DFT results

TaW (Cmmm); PBEsol; unit cell volume: 65.99 Å³; number of atoms in the cell: 4
CdPb₂SnTe₄ (R3m); MACE-MPA-0 (machine-learned potential); volume of the unit cell (hexagonal axes, 24 atoms): 791.9 Å³
Ag₂Ca₃Ga₉ (Immm); r2SCAN; cell volume: 538.7 Å³; number of formula units Z: 2; volume per atom: 19.24 Å³
AsCdGaSe (R3m); r2SCAN+rVV10; unit cell volume (hexagonal axes): 301.8 Å³; number of formula units Z: 3
In₃Se₂Te₂ (R-3m); rev-vdW-DF2; volume of the conventional unit cell (hexagonal axes, 21 atoms): 594.9 Å³
Hf5PdSn3 (P63/mcm); r2SCAN; unit cell volume (Z = 2): 374.0 Å³
α-cristobalite silica (P4₁2₁2); PBE; volume of the conventional unit cell: 184.3 Å³; number of atoms in the cell: 12
BeCd₂SeTe₃Zn (Amm2); r2SCAN; unit cell volume: 457.0 Å³; number of atoms in the cell: 16